Calculated properties

When Y$_{2}$Se$_{2}$Te (space group P$\bar{3}$m1, trigonal) is calculated with DFT-r2SCAN, the ΔE$_{f}$ is -2.0 eV per atom.